## PdPt7Cu4 (space group P-3m1)
r²SCAN results
mean atoms-in-molecules (AIM) basin volume for Pd: 14.2 Å3
mean atoms-in-molecules (AIM) basin volume for Pt: 16.1 Å3
mean atoms-in-molecules (AIM) basin volume for Cu: 10.7 Å3

## triclinic Mn7SbP12O48 (space group P1, #1), 121Sb Mössbauer spectroscopy
r²SCAN results
Sb isomer shift relative to InSb: 10.27 mm/s
e²qQ for Sb: -1.29 mm/s
zz component of the Sb electric-field-gradient tensor in its principal axis system: 2.94 ×10²¹ V/m²
electric field gradient asymmetry η at the antimony nucleus: 0.12

## Gd3UO4Br4 (space group Amm2)
r²SCAN+rVV10 results
calculated minimum vertical gap between the valence and conduction bands: 0.81 eV
calculated energy gap including spin-orbit interaction: 0.55 eV

## rhombohedral InCuTeS (space group R3m, #160)
HSE06 + SOC results
electrical conductivity per relaxation time σ/τ of the undoped material at 300 K: 38 ×10¹⁸ per Ω m s
electrical conductivity per relaxation time σ/τ of the undoped material at 600 K: 39 ×10¹⁸ per Ω m s
electrical conductivity per relaxation time σ/τ of the undoped material at 900 K: 42 ×10¹⁸ per Ω m s

## monoclinic AuNiBa4 (space group C2/m, #12)
HSE06 results
electronic DOS in a window of about ±0.2 eV centered on the Fermi energy: 0.657 states/eV per atom

## orthorhombic BiZr5 (space group Cmmm, #65)
r²SCAN results
net spin moment with SOC: 0.52 μB per formula unit

## monoclinic Au2GeP2 (space group C2/m, #12)
r²SCAN results
CIE L*: 72
a*: 1
CIELAB b*: 0.00
CIELAB chroma C*: 1

## rhombohedral CsClF6 (space group R-3m, #166), -2% uniaxial strain along [11-20]
r²SCAN results
minimum optical phonon frequency ω_min at the Γ point (imaginary modes negative): 42.89 cm⁻¹
average ε∞: 2.329
directionally averaged long-wavelength refractive index: 1.526

## monoclinic Cd2K2TeSe2 (space group C2/m, #12)
r²SCAN+rVV10 results
distance to the convex hull: 73 meV atom⁻¹
cohesive energy Ec: 2.71 eV atom⁻¹
density: 4.25 g/cm3
formation enthalpy with spin-orbit coupling: -0.933 eV atom⁻¹

## CaLa2Ga3 (space group P4/mmm), +2.4% uniaxial strain along [001], other dimensions held
PBEsol results
minimum optical phonon frequency ω_min at the Γ point (imaginary modes negative): 56.02 cm⁻¹

## orthorhombic Ir3Ba2As4 (space group Fmmm, #69)
r²SCAN results
mean atoms-in-molecules (AIM) basin volume for Ba: 26.4 Å3
mean atoms-in-molecules (AIM) basin volume for Ir: 20.3 Å3
mean atoms-in-molecules (AIM) basin volume for As: 24.8 Å3

## melt-quenched amorphous Si23Y7.8La4.6O64.6
r²SCAN results
remark: a learned potential made the glass
energy of formation per atom: -3.216 eV atom⁻¹

## triclinic SnTiCa2Si2O10 (space group P-1, #2)
r²SCAN results
elastic modulus c24: 28.6 GPa
elastic modulus c25: 8.3 GPa
elastic modulus c26: -24.2 GPa
elastic modulus c34: -15.8 GPa
elastic modulus c35: -3.9 GPa
elastic modulus c36: -8.1 GPa

## MgSbS2Br (space group C2/m)
r²SCAN+rVV10 results
b-axis hole effective mass: 1.7 m_e
effective mass of holes in the c direction: 2.1 m_e
hole eff. mass (a direction): 3.4 m_e

## tetragonal SnPb3Te4 (space group P4/mmm, #123)
r²SCANh results
formation enthalpy: -0.45 eV atom⁻¹

## cubic GaMnFe2 (space group Fm-3m, #225)
B3LYP results
Fe spin moment: 2.97 μB
Mn spin moment: 3.95 μB

## orthorhombic SnCu6Ge (space group Pmm2, #25)
r²SCAN results
plasma energy: 6.81 eV
rms band velocity at the Fermi level: 9.60 ×10⁵ m/s
interconnect figure of merit ρλ: 10.5 ×10⁻¹⁶ Ω m²
ħω_p,min: 6.38 eV
largest intraband plasma frequency: 7.56 eV
resistivity scaling figure of merit ρλ for the best axis: 9.08 ×10⁻¹⁶ Ω m²

## Cu3Ti-type SnCu3
PBEsol + SOC results
electron-phonon coupling strength: 0.27
relative contribution of the three lowest phonon branches to λ: 28 %
superconducting Tc: 0.00 K
Tc (anisotropic): 0.00 K
electronic heat capacity coefficient renormalised by electron-phonon coupling: 3.1 mJ/(K² mol of formula units)
electronic density of states N(EF) for both spin directions: 0.26 per eV per atom
measured: SnCu3 (phase not stated): superconducting temperature 1.31 K

## monoclinic CrAsSe4 (space group C2/m, #12), at 600 K
r²SCAN+rVV10 results
frequency ω at which the normalized cumulative κL reaches 50%: 54 cm⁻¹
frequency ω at which the normalized cumulative κL reaches 90%: 115 cm⁻¹

## Ca2TaN3 (space group Cmc21)
r²SCAN results
refractive index na (E ∥ a): 2.230
n (E ∥ b): 2.215
refractive index for polarisation parallel to the c-axis: 2.273

## tetragonal CdAgAsS3 (space group P4_322, #95), (001) facet
r²SCAN results
VBM depth below vacuum: 5.14 eV

## hexagonal Hf5Al3N(0001)/hexagonal ruthenium(0001) stack
r²SCAN+rVV10 results
work per unit area to separate the interface into two free surfaces: 4.83 J/m2
shortest interatomic distance across the interface: 2.42 angstrom
contact potential across the interface: -0.583 eV

## trigonal Pt3Ni2 (space group P-3m1, #164)
r²SCAN results
formation enthalpy: -0.12 eV atom⁻¹

## HoCd2 (space group P6/mmm)
r²SCAN results
occupation n_5d per Ho atom: 2.6
normalized first moment of the occupied Ho 5d projected density of states about EF: -1.77 eV
occupation n_4d per Cd atom: 9.9
normalized first moment of the occupied Cd 4d projected density of states about EF: -9.07 eV